{"compound": "CrNbO₄", "space_group": "P2/c", "method": "a learned potential, harmonic, at constant volume, on a structure that the potential relaxed and DFT didn't", "harmonic heat capacity at 298 K by a learned potential [J/(mol K)]": 108.0}
{"compound": "Ga2SiTe5", "space_group": "Cmc21", "method": "PET-MAD, harmonic, at constant volume, on a structure that the potential relaxed and DFT didn't", "harmonic heat capacity at 298 K by a learned potential [J/(mol K)]": 189.6}